Computed values

F1 Sb1 Se2 Sr1 [P4/nmm, No. 129] by rev-vdW-DF2 -> volume of the conventional unit cell 242.0 Å³, number of atoms in the cell 10, volume per atom 24.20 Å³
Co1 In12 Ni3 [Amm2, No. 38] by DFT-r2SCAN -> cell volume V 671.2 Å³, number of atoms in the cell 32
Cd1 Co2 Ge2 [P$\bar{3}$m1, No. 164] by SevenNet-l3i5 (machine-learned potential) -> unit cell volume 76.44 Å³, number of formula units Z 1, volume per atom 15.29 Å³
Co2 Ge3 Pt4 [Amm2, No. 38] by DFT-PBE -> cell volume V (18 atoms) 263.0 Å³
Mn1 Mo1 Pd4 [P4/mmm, No. 123] by DFT-r2SCAN -> conventional cell volume 88.86 Å³, number of atoms in the cell 6
Al1 F1 O1 [I4$_1$md, No. 109] by r²SCAN+D4 -> volume of the conventional unit cell 121.4 Å³, number of formula units Z 4
ThU3C4 [Cmmm] by DFT-r2SCAN -> cell volume (Z = 2) 262.2 Å³, volume per atom 16.39 Å³
AlB2P3 [Cmc21] by MACE-MPA-0 (machine-learned potential) -> unit cell volume 340.8 Å³, number of formula units Z 4
Na2LaBiTe2S2 [P2/m] by DFT-r2SCAN -> unit cell volume 239.6 Å³, number of formula units Z 1
Ir4As4TeS3 [R3] by DFT-HSE06 -> conventional cell volume (hexagonal axes) 613.7 Å³, number of formula units Z 3
B19 MoPt by DFT-PBEsol -> unit-cell volume 59.48 Å³, number of atoms in the cell 4, volume per atom 14.87 Å³
Na2CuF4 [P21/c] by PET-OMat-S (machine-learned potential) -> volume of the unit cell 179.5 Å³, number of atoms in the cell 14